With GGA-PBE, we obtain for Al$_2$Ga$_2$NAs$_3$ [C2, #5] a volume of the conventional unit cell of 315.6 Å³ and a number of atoms in the cell of 16.

Calculations on TiAg$_2$Al$_4$ [R-3m, #166] with GGA-PBEsol yield a volume of the unit cell (hexagonal axes, Z = 3) of 353.7 Å³.